Calculated properties

* CsRbSb₂STe₃ (P1): AM05 energy of mixing from Rb2Sb2STe3 and Cs2Sb2STe3 in the P1 structure -0.864 meV/atom